Computed values

1. melt-quenched amorphous Si0.78O0.1H0.12 (ρ = 2.380 g/cm³): r2SCAN+rVV10 (remark: a learned potential made the glass; this method failed its lab check; its conductivities tend to be low) AF thermal conductivity at 600 K 0.697 W/m-K
2. Sc3TaN4 [Cmmm]: r2SCAN plasma frequency 5.62 eV, square root of the mean-square Fermi velocity 7.76 ×10⁵ m/s, product of electrical resistivity ρ and carrier mean free path λ 12.6 ×10⁻¹⁶ Ω m², minimum plasma frequency 5.22 eV, maximum Drude plasma frequency 5.83 eV, electrical resistivity times electron mean free path (ρ·λ) for transport along the best axis 11.9 ×10⁻¹⁶ Ω m²
3. CuTa4Te4Se4 [F-43m]: r2SCAN D(EF) 0.62 per eV per atom
4. thiourea [P2_1/c], at 8 GPa: vdW-DF3-opt1 computed minimum direct energy gap 3.787 eV